ScZr2Ru4Al [No. 166] | r²SCAN | unscreened plasma energy of free electrons 4.18 eV | least unscreened plasma energy over polarisations 4.10 eV | lowest plasmon 13.72 eV | sunlight absorbed by an opaque piece 46 % | daylight through a 10 nm film 24 % | width of hyperbolic range 0.00 eV
Ti3Fe2Co [No. 123] | r²SCAN | unscreened plasma energy of free electrons 4.44 eV | lowest plasmon 15.85 eV | sunlight absorbed by an opaque piece 45 % | daylight through a 10 nm film 18 % | width of hyperbolic range 0.00 eV | mean interband ε2 from 800 to 2500 nm 21
HfTi3Zn2 [No. 123] | r²SCAN | unscreened plasma energy of free electrons 3.18 eV | least unscreened plasma energy over polarisations 1.76 eV | lowest plasmon 15.90 eV | plasmonic quality −ε1/ε2 at 633 nm 0.09 | sunlight absorbed by an opaque piece 42 % | daylight through a 10 nm film 25 %
Ba4Zn3Bi8 [No. 115] | r²SCAN+rVV10 | unscreened plasma energy of free electrons 4.19 eV | least unscreened plasma energy over polarisations 0.50 eV | lowest plasmon 11.41 eV | sunlight absorbed by an opaque piece 49 % | daylight through a 10 nm film 45 % | width of hyperbolic range 0.87 eV
CuAg12In3 [No. 123] | r²SCAN | unscreened plasma energy of free electrons 7.71 eV | least unscreened plasma energy over polarisations 7.28 eV | plasmonic quality −ε1/ε2 at 633 nm 3.2 | sunlight absorbed by an opaque piece 15 % | daylight through a 10 nm film 42 % | width of hyperbolic range 0.00 eV
Ag3Au2Zn4 [No. 12] | r²SCAN | unscreened plasma energy of free electrons 8.67 eV | least unscreened plasma energy over polarisations 7.95 eV | plasmonic quality −ε1/ε2 at 633 nm 6.8 | sunlight absorbed by an opaque piece 16 % | daylight through a 10 nm film 56 % | width of hyperbolic range 0.00 eV
Sr2PtP2 [No. 12] | r²SCAN | unscreened plasma energy of free electrons 2.72 eV | least unscreened plasma energy over polarisations 0.80 eV | lowest plasmon 14.36 eV | sunlight absorbed by an opaque piece 60 % | daylight through a 10 nm film 48 % | width of hyperbolic range 0.47 eV
Sc4Rh2PdAg [No. 166] | r²SCAN | unscreened plasma energy of free electrons 4.91 eV | lowest plasmon 11.97 eV | plasmonic quality −ε1/ε2 at 633 nm 0.47 | sunlight absorbed by an opaque piece 39 % | daylight through a 10 nm film 50 % | width of hyperbolic range 0.00 eV
BaMg5Si2 [Immm] | r²SCAN | unscreened plasma energy of free electrons 1.90 eV | least unscreened plasma energy over polarisations 1.65 eV | lowest plasmon 11.43 eV | sunlight absorbed by an opaque piece 47 % | daylight through a 10 nm film 17 % | width of hyperbolic range 0.00 eV
V6RhSn [No. 200] | r²SCAN | unscreened plasma energy of free electrons 2.38 eV | lowest plasmon 18.12 eV | plasmonic quality −ε1/ε2 at 633 nm 0.24 | sunlight absorbed by an opaque piece 34 % | daylight through a 10 nm film 14 % | mean interband ε2 from 800 to 2500 nm 62
MnPt6Zn [No. 123] | r²SCAN | unscreened plasma energy of free electrons 5.76 eV | plasmonic quality −ε1/ε2 at 633 nm 0.21 | sunlight absorbed by an opaque piece 32 % | daylight through a 10 nm film 17 % | width of hyperbolic range 0.00 eV | mean interband ε2 from 800 to 2500 nm 44
Ca2YIn9 [No. 123] | r²SCAN | unscreened plasma energy of free electrons 6.30 eV | least unscreened plasma energy over polarisations 6.13 eV | lowest plasmon 11.72 eV | plasmonic quality −ε1/ε2 at 633 nm 1.4 | sunlight absorbed by an opaque piece 21 % | daylight through a 10 nm film 21 %
Ba2In2Sn [No. 12] | r²SCAN | unscreened plasma energy of free electrons 2.07 eV | least unscreened plasma energy over polarisations 1.06 eV | lowest plasmon 9.95 eV | sunlight absorbed by an opaque piece 53 % | daylight through a 10 nm film 31 % | width of hyperbolic range 0.16 eV
LaIr2GeAs [No. 129] | r²SCAN | unscreened plasma energy of free electrons 3.55 eV | least unscreened plasma energy over polarisations 2.31 eV | lowest plasmon 16.74 eV | sunlight absorbed by an opaque piece 49 % | daylight through a 10 nm film 32 % | width of hyperbolic range 0.00 eV
ScBeB4 [Pbam] | r²SCAN | unscreened plasma energy of free electrons 4.76 eV | least unscreened plasma energy over polarisations 3.06 eV | lowest plasmon 20.31 eV | sunlight absorbed by an opaque piece 47 % | daylight through a 10 nm film 43 % | width of hyperbolic range 0.00 eV
Zr2NbPt [No. 123] | r²SCAN | unscreened plasma energy of free electrons 5.38 eV | least unscreened plasma energy over polarisations 4.51 eV | lowest plasmon 10.93 eV | plasmonic quality −ε1/ε2 at 633 nm 0.31 | sunlight absorbed by an opaque piece 35 % | daylight through a 10 nm film 20 %
Sr2Sn2As2P [No. 12] | r²SCAN+rVV10 | unscreened plasma energy of free electrons 2.72 eV | least unscreened plasma energy over polarisations 1.50 eV | lowest plasmon 0.85 eV | interband onset 0.37 eV | width of clear window above plasmon 0.04 eV | sunlight absorbed by an opaque piece 63 %
La8GeSb3Te4 [R-3m] | r²SCAN+rVV10 | unscreened plasma energy of free electrons 3.49 eV | lowest plasmon 1.05 eV | width of clear window above plasmon 0.16 eV | sunlight absorbed by an opaque piece 65 % | daylight through a 10 nm film 47 % | width of hyperbolic range 0.00 eV
BaAu2SnBi [P21/m] | r²SCAN+rVV10 | unscreened plasma energy of free electrons 3.93 eV | least unscreened plasma energy over polarisations 3.04 eV | lowest plasmon 10.84 eV | plasmonic quality −ε1/ε2 at 633 nm 0.02 | sunlight absorbed by an opaque piece 41 % | daylight through a 10 nm film 31 %
Zr4AlC2 [No. 63] | r²SCAN | unscreened plasma energy of free electrons 3.35 eV | least unscreened plasma energy over polarisations 2.54 eV | lowest plasmon 17.77 eV | sunlight absorbed by an opaque piece 51 % | daylight through a 10 nm film 30 % | width of hyperbolic range 0.00 eV
YTeSe [No. 71] | r²SCAN+rVV10 | unscreened plasma energy of free electrons 4.16 eV | least unscreened plasma energy over polarisations 0.34 eV | lowest plasmon 2.52 eV | interband onset 0.37 eV | width of clear window above plasmon 0.00 eV | sunlight absorbed by an opaque piece 60 %
LaOsRhB2 [No. 22] | r²SCAN | unscreened plasma energy of free electrons 2.88 eV | least unscreened plasma energy over polarisations 2.46 eV | lowest plasmon 15.46 eV | sunlight absorbed by an opaque piece 52 % | daylight through a 10 nm film 24 % | width of hyperbolic range 0.00 eV
Nb2VGa2 [P4/mbm] | r²SCAN | unscreened plasma energy of free electrons 3.15 eV | least unscreened plasma energy over polarisations 2.73 eV | lowest plasmon 6.54 eV | sunlight absorbed by an opaque piece 45 % | daylight through a 10 nm film 23 % | width of hyperbolic range 0.00 eV
HfCoZnAl [No. 216] | r²SCAN | unscreened plasma energy of free electrons 1.69 eV | lowest plasmon 17.10 eV | sunlight absorbed by an opaque piece 46 % | daylight through a 10 nm film 22 % | mean interband ε2 from 800 to 2500 nm 31